| Crystal | Symmetry | Theory | Result |
|---|---|---|---|
| zincblende SiGe | - | GFN1-xTB (tight binding) | unit cell volume 185.1 Å³; number of formula units Z 4 |
| AuZn<sub>3</sub> | R-3m | PET-OMat-S (machine-learned potential) | unit cell volume (hexagonal axes, 12 atoms) 191.8 Å³ |
| α-Si<sub>3</sub>N<sub>4</sub> | - | DFT (PBE) | unit cell volume 299.1 Å³; number of formula units Z 4; volume per atom 10.68 Å³ |
| ZnMoO<sub>4</sub> | I4<sub>1</sub>/a | TM | unit cell volume 262.9 Å³; number of atoms in the cell 24 |